First-principles data

Formula	Symmetry	Case	Method	Remark	Result
tetragonal Ca2LuRuO6	P4/mmm	-	HSE06	-	magnetic moment 0.3 μB per atom
Cd2Zn3Te5	I-4m2	+3.6% shear strain between [100] and [001]	rVV10	-	strain energy per atom 2.914 meV atom⁻¹; τ_shear 0.797 GPa
monoclinic La3Mg2Sb6	C2/m	-	r²SCAN+rVV10	-	Fermi-level density of states 0.13 per eV per atom
tetragonal Ca5Bi3F	I4/mcm	O_F	HSE06	-	(0/-) acceptor level above the valence band 0.00 eV; (0/-) acceptor level below the conduction band 0.42 eV
rhombohedral SiP	R-3m	-	r²SCAN+D3(BJ)	-	frequency of the lowest Γ-point optical mode (negative values denote imaginary frequencies) 116.2 cm^-1; orientation-averaged phonon thermal conductivity at 300 K 82.49 W m⁻¹ K⁻¹; phonon thermal conductivity perpendicular to the c-axis at 300 K 120.9 W m⁻¹ K⁻¹; phonon thermal conductivity along the c-axis at 300 K 5.621 W m⁻¹ K⁻¹; average κL at 300 K (isotopically pure) 85.00 W m⁻¹ K⁻¹
Rb3Tl3As2	Cmcm	-	r²SCAN+rVV10	-	reflectance at a wavelength of 450 nm 40 %; reflectance at a wavelength of 550 nm 34 %; reflectance at a wavelength of 633 nm 35 %; reflectance at a wavelength of 650 nm 35 %
rhombohedral SrCa3(CO3)4	R32	-	r²SCAN	-	r²SCAN energy gap without spin-orbit interaction 5.55 eV
SnxSi1−xO2 (x = 0.929)	P42/mnm	random alloy	r²SCAN	-	formation energy -1.9 eV/atom
Sr2CuP2	C2/m	-	r²SCAN	-	bulk modulus B0 61 GPa
1L-MoTeS/1L-hafnium diselenide	-	-	r²SCAN+rVV10 with HSE06 band edges	-	Ec(top layer) - Ec(bottom layer) 0.016 eV
orthorhombic C10H10AuCl5N2	Ibam	-	r²SCAN+rVV10	-	energy above the ground-state hull 183 meV atom⁻¹; cohesive energy of the solid 4.54 eV/atom; crystallographic density Dx 2.48 g/cm^3; E_form (SOC) -0.238 eV/atom
YZrCu2Ga2	P-6m2	-	PBEsol	-	bulk modulus B0 106 GPa
orthorhombic Mg3Sn2O7	Cmc21	-	r²SCAN	-	calculated electronic band gap 3.3 eV
orthorhombic TiB	Pnma	(001) surface, terminated by B over Ti	r²SCAN	-	work function 3.5 eV
cubic Fe7CoN2	Fm-3m	-	r²SCAN	-	average net Bader charge per Fe atom 0.46 e; average net Bader charge per Co atom -0.13 e; average net Bader charge per N atom -1.56 e
cubic Li2CdGe	F-43m	(311) surface	r²SCAN+D4	perhaps lowered by a distortion	surface energy per unit area 0.8 J/m2